{"formula": "NaCaRhH6", "sg": "F-43m, no. 216", "xc": "DFT-r2SCAN", "electron effective mass m* [m0]": 0.53}
{"formula": "SrMg2Bi2", "sg": "P-3m1", "xc": "r2SCAN+rVV10", "electron effective mass m* [m0]": 0.22}
{"formula": "CaTaVO6", "sg": "Cm, no. 8", "xc": "DFT-r2SCAN", "remark": "doubtful", "electron effective mass m* [m0]": 2.77}
{"formula": "InAl3AsSb3", "sg": "P3m1", "xc": "DFT-HSE06", "remark": "doubtful: the gap is so narrow that the bands may be inverted", "electron effective mass m* [m0]": 0.10}
{"formula": "SrFeF4", "sg": "C2/c, no. 15", "xc": "r2SCAN+U", "electron effective mass m* [m0]": 1.60}
{"formula": "C14H24Si2", "sg": "C2/m, no. 12", "xc": "MVS", "remark": "doubtful", "electron effective mass m* [m0]": 2.93}
{"formula": "Cs2InCl5", "sg": "P4/mmm, no. 123", "case": "-0.5% uniaxial strain along [100]", "xc": "DFT (LDA)", "remark": "doubtful: the pseudopotential, basis or grid may have caused an error", "electron effective mass m* [m0]": 1.02}
{"formula": "MgZn2P2", "sg": "P-3m1, no. 164", "xc": "DFT-PBEsol", "electron effective mass m* [m0]": 0.21}
{"formula": "ThHfN2Te", "sg": "P21/m", "xc": "DFT-r2SCAN", "electron effective mass m* [m0]": 0.89}
{"formula": "Tl2TiGe3O9", "sg": "P63/m, no. 176", "xc": "DFT-r2SCAN", "electron effective mass m* [m0]": 1.10}
{"formula": "Sn2P2S6", "sg": "Pc", "xc": "DFT-r2SCAN", "electron effective mass m* [m0]": 0.77}
{"formula": "BaMgO4", "sg": "C2, no. 5", "xc": "DFT (LDA)", "electron effective mass m* [m0]": 1.18}
{"formula": "RbOsBr6", "sg": "R-3m, no. 166", "xc": "r2SCAN+rVV10", "electron effective mass m* [m0]": 6.00}
{"formula": "RbKCdO2", "sg": "I4mm", "xc": "revTPSS", "electron effective mass m* [m0]": 0.70}
{"formula": "Cd3ZnSeTe3", "sg": "Cm, no. 8", "xc": "DFT-HSE06", "electron effective mass m* [m0]": 0.11}
{"formula": "YSi2TaO8", "sg": "I-4m2", "xc": "DFT (LDA)", "electron effective mass m* [m0]": 1.78}